Computed values

At the PBEsol level, Sr₂MnO₂Cl₂ (space group I4/mmm) (-0.8% axial strain in the [001] direction) shows a frequency of the lowest Γ-point optical mode (negative values denote imaginary frequencies) of 86.65 cm-1. According to HSE06, the Ti-Mo-Ru compound Ti₃MoRu₂ (space group Cmmm) has a DOS near E_F (about ±0.2 eV) of 0.585 states/eV per atom. At the r2SCAN level, the Li-La-In compound LiLa₂In₃ (space group P6/mmm) shows a maximum magnetic moment on an individual atom of 0.18 μ_B, a saturation magnetization of 0.06 T, an absolute value of the spin polarization at E_F of 3 % and an energy gain of the FM state over the most stable alternative spin configuration of 10 meV per magnetic atom. At the SevenNet-l3i5 (machine-learned potential) level, the Zr-Ti-Pd compound ZrTiPd (space group P4/mmm) shows a frequency of the lowest Γ-point optical mode (negative values denote imaginary frequencies) of 74.50 cm-1. At the r2SCAN+rVV10 level, Sn₂SiS₄ (space group P2₁/c) shows an EFG tensor eigenvalue V_zz for Si of 0.82 ×10²¹ V/m² and an asymmetry parameter of the electric field gradient at Si of 0.44. According to r2SCAN+rVV10, WMoTe₂Se₂ (space group P3m1) has a r.m.s. amplitude of thermal vibration of W along the c-axis at T = 298 K of 0.066 Å, an rms displacement of W perpendicular to c at 298 K of 0.072 Å, a r.m.s. amplitude of thermal vibration of Mo along the c-axis at T = 298 K of 0.069 Å, an rms displacement of Mo perpendicular to c at 298 K of 0.072 Å, a r.m.s. amplitude of thermal vibration of Te along the c-axis at T = 298 K of 0.074 Å and an rms displacement of Te perpendicular to c at 298 K of 0.077 Å. According to r2SCAN+SOC, tantalum niobium vanadium carbide (TaNbV₂C₃) (space group R3m) has a DOS near E_F (about ±0.2 eV) of 0.513 states/eV per atom. According to r2SCAN+rVV10 with HSE06 band edges, a CaNb₂O₆(100)/Ba₅Nb₄O₁₅(0001) heterostructure has a hole barrier from the film into the substrate of 0.32 eV and an electron barrier from the substrate into the film of 1.50 eV. According to r2SCAN+rVV10, Np₂Cl₈F (space group P1̄) has an absolute difference between majority- and minority-spin VBM energies of 0.90 eV and an opposite-spin CBM relative to the overall CBM of 1.61 eV. According to r2SCAN+rVV10, Cs₂OsBr₂Cl₄ (space group I4/mmm) has an energy separation to the next valence band of the same spin of 0.40 eV. According to r2SCAN+rVV10 and r2SCAN, Ag₂HgSiTe₂Se₂ (space group C2) (remark: signs depend on the cell's orientation) has a piezoelectric coefficient e34 of 0.58 C/m2 and a piezoelectric coefficient e36 of -0.44 C/m2. At the PET-MAD-S 1.6 (machine-learned potential) level, the Nb-Pt compound Nb₂Pt (space group I4/mcm) (+1.6% biaxial strain parallel to (001)) shows a frequency of the lowest Γ-point optical mode (negative values denote imaginary frequencies) of 81.23 cm-1. At the r2SCAN+rVV10 level, barium silver silicide (Ba₂AgSi) (space group R3m) shows a number of interstitial electrons per formula unit of 0.19. At the r2SCAN level, samarium rhodium silicide (SmRh₂Si₂) (space group I4/mmm) shows an absorptive part of the interband relative permittivity at 0.5 eV of 45, an absorptive part of the interband relative permittivity at 0.75 eV of 40, an absorptive part of the interband relative permittivity at 1 eV of 34, an absorptive part of the interband relative permittivity at 1.25 eV of 24, an absorptive part of the interband relative permittivity at 1.5 eV of 22 and an absorptive part of the interband relative permittivity at 2 eV of 16. At the r2SCAN+rVV10 level, thallium erbium bromide (Tl₂ErBr₅) (space group C2/c) shows an E_f of -1.54 eV atom⁻¹. At the r2SCAN level, Ti₄Sn₂CO (space group P3̄m1) shows an incompressibility of 140 GPa.